HSEsol gives Ti<sub>6</sub>WO<sub>12</sub> [R-3] a theoretical band gap of 0.00 eV.
r²SCAN predicts that Ba<sub>4</sub>PtO<sub>6</sub> [R-3c] has an elastic shear modulus of 39 GPa and an elastic modulus (E) of 102 GPa.
r2SCAN+rVV10 predicts that Ba(NH<sub>3</sub>)<sub>2</sub>Br<sub>2</sub> [R-3m] has a specific heat at constant volume at 298 K of 0.484 J/g·K.
r2SCAN+rVV10 predicts that a (101) slab of Te<sub>3</sub>SeO<sub>8</sub> [P-1] (top layer O, then O, Se, O, Te (out of Te<sub>2</sub>O), TeO (out of Te<sub>2</sub>O), 2 O, O, O and Te, from the bulk band edges) has an E<sub>vac</sub> − E<sub>CBM</sub> of 3.35 eV.